Calculated properties

1. Mg3WN4 (I4/mmm): DFT (r2SCAN) volume of the conventional unit cell (16 atoms) 158.2 Å³, volume per atom 9.890 Å³
2. CaIn₃ (Fm3̄m, #225): DFT (r2SCAN) volume of the conventional unit cell (16 atoms) 428.9 Å³
3. YNi (Pm-3m): DFT (PBEsol) volume of the conventional unit cell (2 atoms) 37.00 Å³
4. HfZrNbSb (I4/mmm, #139): HISS volume of the conventional unit cell 330.7 Å³, number of atoms in the cell 16